First-principles data

RhCuB in Fdd2 was studied in r²SCAN, where its plasma frequency equals 3.06 eV, its rms Fermi velocity equals 4.20 ×10⁵ m/s, its resistivity times mean free path equals 24.0 ×10⁻¹⁶ Ω m², its lowest plasma frequency equals 2.57 eV, its highest plasma frequency equals 3.29 eV and its resistivity times mean free path along best axis equals 19.4 ×10⁻¹⁶ Ω m².
CaY₂Al₂ in P4/mbm, no. 127 was studied in r²SCAN, where its volume equals 27.1 Å³/atom.
Within r²SCAN, Y2CoIrAl in Imm2 is found to have an elastic constant (C11) of 149 GPa, an elastic constant (C12) of 82.4 GPa, an elastic constant (C13) of 86.1 GPa, an elastic constant (C22) of 157 GPa, an elastic constant (C23) of 64.6 GPa and an elastic constant (C33) of 192 GPa.
Within HSE06 + SOC, the interface of GaAs with GaAs₁₋ₓPₓ (x = 0.1875), strained to GaAs (110) is found to have an electron barrier from the first layer into the second of 0.065 eV, a hole barrier from the first layer into the second of 0.063 eV, a calculated first layer's gap of 1.304 eV and a calculated second layer's gap of 1.433 eV.
Within r²SCAN, LaMgCu₂ in Pmmn, no. 59 is found to have an interband ε2 (3 eV) of 8.9 and an interband ε2 (5 eV) of 7.6.
Within GGA-PBEsol, Ta₄Cr₂C₃ in P3m1, no. 156 is found to have a lowest optical phonon at the zone centre (negative if imaginary) of 58.50 cm⁻¹.
SrAu₄Te in F4̄3m, no. 216 was studied in r²SCAN, where its wavelength (dip in reflectance) equals 500 nm and its reflectance (dip in reflectance) equals 41 %.
Within r²SCAN, KNa2InF6 in R3 is found to have an energy above hull of 32 meV/atom, a cohesive energy of 4.01 eV/atom and a density of 3.39 g/cm³.
Within r2SCAN with HSE06 band edges, a Co_{Mg} center in antifluorite Mg₂Sn (remark: further charges may be stable) is found to have a unpaired electrons (charge -1) of 2.
Within r2SCAN+rVV10, La2Ni2Se5 in Cmc21 is found to have a density of 6.40 g/cm³, an energy above competing phases of 82 meV/atom and a cohesive energy of 4.92 eV/atom.
Within HSE06 + SOC, CB electrons in TlBF₄ in Pnma, no. 62 is found to have a Seebeck coefficient at 900 K (doping 1e+18 per cm³) of -698 μV/K, a Seebeck coefficient at 900 K (doping 1e+19 per cm³) of -500 μV/K, a Seebeck coefficient at 900 K (doping 1e+20 per cm³) of -305 μV/K and a Seebeck coefficient at 900 K (doping 1e+21 per cm³) of -127 μV/K.
Within r²SCAN, PdInGa₃ in P2₁/m, no. 11 is found to have a nearest neighbours (Pd–Ga) of 2.51 Å, a nearest neighbours (Ga–Ga) of 2.57 Å and a nearest neighbours (Pd–In) of 2.82 Å.
A (001) slab of Mg₂CrRh₅B₂ in P4/mbm, no. 127 (top layer Mg₂CrB₂, then 5 Rh) was studied in r²SCAN, where its work function equals 3.28 eV.
Ag2F5 in C2/m was studied in r2SCAN shifted to the HSE06 gap, where its calculated onset above band gap equals 0.05 eV, its onset of direct absorption at 10 per μm equals 1.81 eV, its direct absorption at 589 nm equals 34 per μm and its efficiency of an ideal solar cell 0.5 μm thick by direct absorption equals 26.6 %.
AgBe₂AlO₄ in P3̄m1, no. 164 was studied in r²SCAN, where its net moment equals 0.00 μB/atom.
Within r²SCAN, HfTi₃P in Pnma, no. 62 is found to have a states at Fermi level with spin-orbit coupling of 0.78 per eV per atom and a cohesive energy with spin-orbit coupling of 5.35 eV/atom.
Within r²SCAN, Ca8Pd3Ag2 in Cmmm is found to have a unscreened plasma energy of free electrons of 3.10 eV, a least unscreened plasma energy over polarisations of 3.02 eV, a lowest plasmon of 9.84 eV, a plasmonic quality −ε1/ε2 at 633 nm of 1.2, a sunlight absorbed by an opaque piece of 33 % and a daylight through a 10 nm film of 48 %.
Within r2SCAN+rVV10, Co₂PdSe₆ in C2/m, no. 12 is found to have a net moment of 0.00 μB/atom.
Vacancy-assisted diffusion of substitutional P on N sites in rock salt ZrN was studied in r²SCAN, where its migration barrier (in all three dimensions) equals 3.83 eV and its top of the highest hop in which the guest moves equals 3.83 eV.
Within PET-OMat-S (machine-learned potential), L12 TiPt3 in Pm-3m (+1% uniaxial strain along [111]) is found to have a lowest optical phonon at the zone centre (negative if imaginary) of 96.10 cm⁻¹.
Fe₃Ni in Immm, no. 71 (at 4 GPa) was studied in r²SCAN, where its density of states within about 0.2 eV of the Fermi level equals 0.711 states/eV per atom, its mean Fermi velocity equals 3.629 10⁵ m/s, its spin polarisation near the Fermi level equals -62.72 % and its largest spin moment on one atom equals 2.850 μB.
Within r2SCAN + SOC, holes in InSbS in Cm (remark: The undoped crystal's own electrons and holes change the coefficient by 10 μV/K or more up to 10¹⁸ per cm³ at 900 K, and the second set's often at heavier doping and lower temperature too. Those values hang on the gap, and on giving electrons and holes the same relaxation time. r2SCAN usually makes a gap too narrow. HSE06 gives these bands a gap of 1.22 eV) is found to have a Seebeck coefficient at 300 K (doping 1e+18 per cm³) of 512 μV/K, a Seebeck coefficient at 300 K (doping 1e+19 per cm³) of 314 μV/K, a Seebeck coefficient at 300 K (doping 1e+20 per cm³) of 125 μV/K and a Seebeck coefficient at 300 K (doping 1e+21 per cm³) of 28 μV/K.
Within DD-RSH-CAM, an Al_{Be} center in BeCdSi₂P₄ in I4̄, no. 82 is found to have a transition level above valence band (+1/0) of 2.05 eV and a transition level below conduction band (+1/0) of 0.04 eV.
Within GGA-PBEsol, ordered FrCs₃Te₁.₅Se₀.₅ in Fmm2, no. 42 is found to have an elastic Debye temperature of 89.52 K.
Within r²SCAN, Pt2Si on 6H-SiC(000-1) is found to have an interface energy of 1.43 J/m².
Within DD-RSH-CAM, N on O's site in BiB2O4F in P32 (site 3a at 0.15 0.35 0.6) is found to have a transition level above valence band (+1/0) of 1.49 eV, a transition level below conduction band (+1/0) of 5.91 eV, a transition level above valence band (0/-1) of 3.13 eV and a transition level below conduction band (0/-1) of 4.27 eV.
Within r²SCAN, Fe₃Si in P6₃/mmc, no. 194 is found to have a states at the Fermi level of 0.56 per eV per atom.
La₂RuSe in P4/mmm, no. 123 was studied in mBEEF, where its density of states within about 0.2 eV of the Fermi level equals 0.361 states/eV per atom.
Within r²SCAN, defect chalcopyrite ZnAl₂Se₄ (at 600 K) is found to have a cubic forces at classical thermal displacements percent of harmonic of 25, a four phonon percent of heat carrying phonons scattering of 14 and a tunnelling percent of conductivity of 2.
Within PET-OMat-S (machine-learned potential), Co₄Pt₂Ni₂Al₃Si in Fmm2, no. 42 is found to have a volume of 14.1 Å³/atom.
La₃AsS₅Br₂ in Cc, no. 9 was studied in r2SCAN+rVV10, where its hole mass (at 3° from the normal to the bc plane) equals 0.67 m_e, its hole mass (at 3° from c) equals 2.1 m_e and its hole mass (along b) equals 3.7 m_e.
ordered CdTe₀.₇₅S₀.₂₅ in Pmn2₁, no. 31 was studied in r2SCAN+rVV10 shifted to the HSE06 gap, where its calculated onset above band gap equals 0.08 eV, its onset of direct absorption at 10 per μm equals 3.07 eV, its direct absorption at 589 nm equals 4.3 per μm and its efficiency of an ideal solar cell 0.5 μm thick by direct absorption equals 26.9 %.